DFT results

At the r2SCAN+rVV10 level, Fm-3m NaBr(100) on R-3m Sr2NI(0001) shows a work of separation W_sep of 0.128 J/m2, a minimum atom–atom distance between film and substrate of 3.17 Å and an interface dipole (ID) of -0.548 eV.